First-principles data

SiSe₂ (I4̄2d, no. 122), Si vacancy (VSi), growth conditions most conducive to defect formation by r2SCAN+rVV10 with HSE06 band edges (remark: further charges may be stable) -> formation energy with Fermi level at valence band top (charge 0) 1.86 eV, formation energy with Fermi level at valence band top (charge -1) 3.69 eV, formation energy with Fermi level at valence band top (charge -2) 5.66 eV, formation energy with Fermi level at valence band top (charge -3) 8.30 eV, formation energy with Fermi level at valence band top (charge -4) 11.41 eV
Ca₂ScHfAs₄ (P2/m, no. 10) by DFT (r2SCAN) -> mean Bader charge (Ca) 1.42 e, mean Bader charge (Sc) 1.68 e, mean Bader charge (Hf) 1.88 e, mean Bader charge (As) -1.60 e